First-principles data

Compound; Symmetry; Theory; Result
PdCoLa4; C2/c, #15; r²SCAN; Co local moment 0.75 μB
VAsO4; P21/c, #14; r²SCAN; V local moment 1.44 μB
CuPdSr6; R-3, #148; r²SCAN; Cu local moment 0.03 μB
CeBS3; Pna21, #33; r²SCAN; Ce local moment 0.99 μB
PuTlNa2F6; R3, #146; r²SCAN; Pu local moment 4.37 μB
Pd15MnSb4; P4/mmm, #123; r²SCAN; Mn local moment 4.28 μB
Rh2MnLu; Fm-3m, #225; r²SCAN; "Lu local moment -0.08 μB; Mn local moment 4.06 μB; Rh local moment 0.39 μB"
InNi6Mn; P4/mmm, #123; r²SCAN; "Mn local moment 3.53 μB; In local moment -0.03 μB"
TiMn6Al5; Immm; r²SCAN; Ti local moment -1.18 μB
FeAg3Br2F6; C2, #5; r2SCAN+U; "Fe local moment 3.99 μB; Br local moment -0.25 μB"
RuTiSr3O7; I4mm, #107; r²SCAN; Ru local moment 1.10 μB
perovskite-type Rh3LuB; -; r²SCAN; Rh local moment 0.15 μB
Ce3PbK3S8; R-3m, #166; r2SCAN+rVV10; Ce local moment 0.40 μB